First-principles data

With r2SCAN+DMFT at 600 K with a fixed double counting, paramagnetic, we obtain for Y3Co3Ru (Cmcm) a gap in the paramagnetic DMFT spectral function of 0.0 eV, an effective mass enhancement from dynamical mean-field theory of 1.39, a DMFT electronic specific heat coefficient per formula unit of 24.7 mJ/(mol K²), a largest DMFT instantaneous on-site magnetic moment (z component) of 1.49 μB and a largest long-lived local moment along one axis in paramagnetic DMFT of 0.33 μB.

Calculations on CdY4Se7 (Cm) with PET-OMat-S (machine-learned potential) (remark: without LO-TO splitting) yield an ω_max(Γ) of 211 cm⁻¹.

Calculations on Zn2InGa2 (P4/mbm) with r2SCAN meta-GGA yield an In quadrupolar coupling constant C_Q (absolute value) of 67.2 MHz, a max. NQR freq. (In) of 11.2 MHz, a main component V_zz of the EFG tensor at Ga of -4.06 ×10²¹ V/m², an asymmetry parameter of the electric field gradient at Ga of 0.66, a Ga quadrupolar coupling constant C_Q (absolute value) of 16.8 MHz and a max. NQR freq. (Ga) of 8.99 MHz.

With r2SCAN + spin-orbit coupling, we obtain for orthorhombic ruthenium sesquisilicide (remark: The undoped crystal's own electrons and holes change the coefficient by 10 μV/K or more up to 10¹⁸ per cm³ at 900 K, and the second set's often at heavier doping and lower temperature too. Those values hang on the gap, and on giving electrons and holes the same relaxation time. HSE06 gives these bands a gap of 1.08 eV) an intrinsic S_aa(600 K) of 454 μV/K, an intrinsic S_aa(900 K) of 302 μV/K, an undoped thermopower at 600 K with ∇T along b of 549 μV/K, an undoped thermopower at 900 K with ∇T along b of 390 μV/K, a thermopower S (undoped, c direction, 600 K) of -122 μV/K and a thermopower S (undoped, c direction, 900 K) of -129 μV/K.

Calculations on Ba2GaTe (Cmcm) with r2SCAN+rVV10 yield a volume of 40.3 Å³/atom.

Calculations on holes in ordered Ba1.5Ca0.5Ge (Ibam) with HSE06 + spin-orbit coupling yield a Seebeck coefficient α for a doping density of 1e+18/cm³ at 900 K of -48 μV/K, a Seebeck coefficient α for a doping density of 1e+19/cm³ at 900 K of 166 μV/K, a Seebeck coefficient α for a doping density of 1e+20/cm³ at 900 K of 228 μV/K and a Seebeck coefficient α for a doping density of 1e+21/cm³ at 900 K of 84 μV/K.

With r2SCAN meta-GGA, we obtain for Cd2PbS3 (P63mc) (remark: without LO-TO splitting) an ω_max(Γ) of 297 cm⁻¹.

With GGA-PBEsol, we obtain for SrAu2GeS2Se2 (P1) (remark: doubtful: it relaxed to a cell whose proportions differ from the given one's by over 8%) a m_h* (harmonic average over directions) of 0.537 mₑ and a total energy with respect to the C2-ordered phase of -5.642 meV per atom.